{"formula": "BiSb3Te6", "sg": "Pm", "case": "sheet, 1 layer", "xc": "PBE+D3(BJ)", "cleavage energy [J/m²]": 0.5}
{"formula": "ScGeBiTe4", "sg": "R3m", "case": "sheet, 1 layer", "xc": "DFT-LDA", "cleavage energy [J/m²]": 0.4}
{"formula": "B3P2N", "sg": "Cmcm", "case": "2D sheet, 1 layer thick", "xc": "rev-vdW-DF2", "cleavage energy [J/m²]": 0.4}
{"formula": "α-MgCl2", "sg": "R-3m", "case": "2D sheet, 3-layer slab", "xc": "PBE+D3(BJ)", "cleavage energy [J/m²]": 0.2}
{"formula": "GeIn2Te4", "sg": "R3m", "case": "2D sheet, 2-layer slab", "xc": "DFT-LDA", "cleavage energy [J/m²]": 0.3}
{"formula": "AsI3", "sg": "P-31m", "case": "2D sheet, 1 layer thick", "xc": "PBE+D3(BJ)", "cleavage energy [J/m²]": 0.2}
{"formula": "InTe", "sg": "R3m", "case": "sheet, 2 layers", "xc": "DFT-LDA", "cleavage energy [J/m²]": 0.2}
{"formula": "ScSbSe2Te", "sg": "R3m", "case": "sheet, 2 layers", "xc": "PBE+D3(BJ)", "cleavage energy [J/m²]": 0.7}